DFT results

According to r2SCAN+U, monoclinic CoSrTeO5 (space group C2/c) has a Néel point of 20 K, a molecular-field ordering temperature of 28 K, a Curie–Weiss θ of -28 K, a magnon band width of 4.8 meV, a fastest spin-wave speed of 2.9 km s⁻¹ and a minimum spin-wave velocity of 1.2 km s⁻¹.

According to HISS, orthorhombic scandium germanide ScGe (space group Cmcm) (remark: without LO-TO splitting) has a top zone-centre optical mode of 278 cm-1.